Calculated properties

formula; space group; theory; cell volume V [Å³]; number of atoms in the cell; volume per atom [Å³]
YAu; P6₃/mmc; HSE06; 104.7; 4; 26.17